We ran r²SCAN+rVV10 on Li2Hg2Te3 in Imm2 and found that its total magnetic moment is 0.00 μB per formula unit. We ran PBEsol+U on Dy2Pd2Cd in P4/mbm (remark: other calculations of this phase find no net moment) and found that its total magnetic moment is 10.36 μB per formula unit. When ZrTi2Al in P4/mmm is calculated with DFT (r2SCAN), the total magnetic moment is 0.00 μB per formula unit. When Tl2AuBr4 in P4/mmm is calculated with r²SCAN+rVV10, the total magnetic moment is 0.00 μB per formula unit. We ran DFT (r2SCAN) on CsCl-type TiCo and found that its total magnetic moment is 0.87 μB per formula unit. When LiInSn2 in P42/ncm is calculated with DFT (r2SCAN), the total magnetic moment is 0.00 μB per formula unit. When SnIrSe in P21/c is calculated with optB86b-vdW, the total magnetic moment is 0.00 μB per formula unit. When Sb4Te3Se3 in Cm is calculated with rev-vdW-DF2, the total magnetic moment is 0.00 μB per formula unit. When CsFe2SnCl8 in C2/m is calculated with r²SCAN+U+rVV10, the total magnetic moment is 9.0 μB per formula unit. We ran DFT (r2SCAN) on antiperovskite Fe3RhN and found that its total magnetic moment is 9.61 μB per formula unit. We ran DFT (r2SCAN) on CdTiN2 in Pna21 and found that its total magnetic moment is 0.00 μB per formula unit. We ran DFT (r2SCAN) on SrPtAs2 in P21/c and found that its total magnetic moment is 0.00 μB per formula unit. We ran DFT (r2SCAN) on La4TiNb4O15 in R-3c and found that its total magnetic moment is 2.11 μB per formula unit. When Cs3Ti2Cl9 in P63/mmc is calculated with r²SCAN+U+rVV10, the total magnetic moment is 0.00 μB per formula unit. We ran r²SCAN+rVV10 on ScHf(CN2)2N in P63/mmc and found that its total magnetic moment is 0.00 μB per formula unit. We ran r²SCAN+rVV10 on CaYSi2 in Amm2 and found that its total magnetic moment is 0.00 μB per formula unit. We ran DFT (r2SCAN) on CaAg2Ge2 in I4/mmm and found that its total magnetic moment is 0.00 μB per formula unit. We ran DFT (r2SCAN) on CrNi12Zn3 in P4/mmm and found that its total magnetic moment is 2.52 μB per formula unit. We ran DFT (PBEsol) on DyHg in Pm-3m (remark: other calculations of this phase find no net moment) and found that its total magnetic moment is 4.61 μB per formula unit. When MgTi3C2N2 in R-3m is calculated with DFT (r2SCAN), the total magnetic moment is 0.00 μB per formula unit. We ran r²SCAN+rVV10 on RbKTe2 in P-62m and found that its total magnetic moment is 0.00 μB per formula unit. When CsNdIr4Si4 in P4/mmm is calculated with DFT (r2SCAN) (remark: 4f moments left out), the total magnetic moment is 0.00 μB per formula unit. When Y2MnFeO6 in P-6m2 is calculated with DFT (PBEsol) (remark: not the ground state), the total magnetic moment is 8.15 μB per formula unit. We ran DFT (PBE) on BaRhO3 in Pnma and found that its total magnetic moment is 0.00 μB per formula unit.